At the r2SCAN+rVV10 level, Ba₃As₂O (Pbam) shows an energy above the convex hull of 0.0 meV atom⁻¹, a cohesive energy of 4.45 eV atom⁻¹ and a density of 5.59 g/cm3.